DFT results

amorphous silicon zirconium oxynitride (Zr/(Si+Zr) = 0.1, N/(N+O) = 0.67) by r2SCAN+rVV10 (remark: a learned potential made the glass) => ρ 3.152 g/cm^3, modulus of elasticity in tension 181.453 GPa, average coordination number of the cations 4.174, average bond length d_avg 1.772 angstrom, formation energy -1.675 eV/atom